Calculated properties

Task: estimate the r2SCAN+rVV10 shifted to the HSE06 gap result for C18H18O (P21).
Answer: refractive index at long wavelengths 1.78, electronic permittivity 3.16, refractive index at 589 nm 1.83, birefringence at long wavelengths 0.062, birefringence at 589 nm 0.081 and Abbe number 18

Q: What does r2SCAN+rVV10 shifted to the HSE06 gap give for monoclinic TiY₂Na₃Te₆ (C2/m, No. 12)?
A: The refractive index at long wavelengths is 2.59, the electronic permittivity is 6.71, the refractive index at 589 nm is 2.79, the birefringence at long wavelengths is 0.256, the birefringence at 589 nm is 0.242 and the onset of direct absorption at 1 per μm is 1.89 eV.

Task: estimate the r2SCAN shifted to the HSE06 gap result for RbK2Gd(PO4)2 (P-3m1).
Answer: refractive index at long wavelengths 1.59, electronic permittivity 2.53, refractive index at 589 nm 1.60, birefringence at long wavelengths 0.003, birefringence at 589 nm 0.003 and Abbe number 78

Task: estimate the r2SCAN shifted to the HSE06 gap result for tetragonal ThCaN₂ (I4₁/amd, No. 141).
Answer: refractive index at long wavelengths 2.54, electronic permittivity 6.47, refractive index at 589 nm 2.78, birefringence at long wavelengths 0.013, birefringence at 589 nm 0.049 and onset of direct absorption at 1 per μm 2.40 eV

Q: What does r2SCAN shifted to the HSE06 gap + spin-orbit coupling give for orthorhombic Bi₂Ba₃O (Pbam, No. 55)?
A: The refractive index at long wavelengths is 3.30, the electronic permittivity is 10.9, the refractive index at 589 nm is 2.99, the birefringence at long wavelengths is 0.704, the birefringence at 589 nm is 0.391 and the onset of direct absorption at 1 per μm is 0.60 eV.

Q: What does r2SCAN+rVV10 shifted to the HSE06 gap give for triclinic PbHCl₃ (P1̄, No. 2)?
A: The refractive index at long wavelengths is 1.91, the electronic permittivity is 3.64, the refractive index at 589 nm is 1.96, the birefringence at long wavelengths is 0.133, the birefringence at 589 nm is 0.146 and the Abbe number is 24.

Q: What does r2SCAN+rVV10 shifted to the HSE06 gap give for triclinic K₂BrCl₈ (P1̄, No. 2)?
A: The refractive index at long wavelengths is 2.66, the electronic permittivity is 7.06, the birefringence at long wavelengths is 1.480, the birefringence at 589 nm is 1.766 and the onset of direct absorption at 1 per μm is 0.93 eV.

Q: What does r2SCAN+rVV10 shifted to the HSE06 gap give for Cs3Er3US8 (R-3m)?
A: The refractive index at long wavelengths is 2.06, the electronic permittivity is 4.26, the refractive index at 589 nm is 2.14, the birefringence at long wavelengths is 0.101, the birefringence at 589 nm is 0.133 and the onset of direct absorption at 1 per μm is 2.64 eV.

Q: What does r2SCAN+rVV10 shifted to the HSE06 gap give for rhombohedral scandium(III) sulfide (R3̄m, No. 166)?
A: The refractive index at long wavelengths is 2.51, the electronic permittivity is 6.28, the refractive index at 589 nm is 2.70, the birefringence at long wavelengths is 0.217, the birefringence at 589 nm is 0.269 and the Abbe number is 9.6.

Task: estimate the r2SCAN+rVV10 shifted to the HSE06 gap result for triclinic C₁₂H₁₆O₇ (P1̄, No. 2).
Answer: refractive index at long wavelengths 1.58, electronic permittivity 2.49, refractive index at 589 nm 1.59, birefringence at long wavelengths 0.051, birefringence at 589 nm 0.052 and Abbe number 62

Task: estimate the r2SCAN+rVV10 shifted to the HSE06 gap result for trigonal GaGeSbSe (P3m1, No. 156).
Answer: refractive index at long wavelengths 3.36, electronic permittivity 11.3, refractive index at 589 nm 3.97, birefringence at long wavelengths 0.011, birefringence at 589 nm 0.018 and onset of direct absorption at 1 per μm 0.72 eV

Q: What does r2SCAN shifted to the HSE06 gap give for TiNbSbO6 (P-1)?
A: The refractive index at long wavelengths is 2.34, the electronic permittivity is 5.50, the refractive index at 589 nm is 2.45, the birefringence at long wavelengths is 0.095, the birefringence at 589 nm is 0.124 and the Abbe number is 17.

Q: What does r2SCAN+rVV10 shifted to the HSE06 gap give for monoclinic RhTeI (P2₁/m, No. 11)?
A: The refractive index at long wavelengths is 3.59, the electronic permittivity is 12.9, the refractive index at 589 nm is 4.33, the birefringence at long wavelengths is 0.516, the birefringence at 589 nm is 1.540 and the onset of direct absorption at 1 per μm is 1.43 eV.

Task: estimate the r2SCAN shifted to the HSE06 gap result for Li4PdHfO6 (C2).
Answer: refractive index at long wavelengths 2.17, electronic permittivity 4.71, refractive index at 589 nm 2.27, birefringence at long wavelengths 0.111, birefringence at 589 nm 0.134 and Abbe number 16

Q: What does r2SCAN shifted to the HSE06 gap give for orthorhombic Sr₇GeN₆ (Pbcn, No. 60)?
A: The refractive index at long wavelengths is 2.38, the electronic permittivity is 5.65, the refractive index at 589 nm is 2.59, the birefringence at long wavelengths is 0.007, the birefringence at 589 nm is 0.022 and the onset of direct absorption at 1 per μm is 2.41 eV.

Task: estimate the r2SCAN+rVV10 shifted to the HSE06 gap result for trigonal Cu₃MgO₆H₆Cl₂ (P3̄m1, No. 164).
Answer: refractive index at long wavelengths 1.74, electronic permittivity 3.01, refractive index at 589 nm 1.76, birefringence at long wavelengths 0.005, birefringence at 589 nm 0.002 and Abbe number 36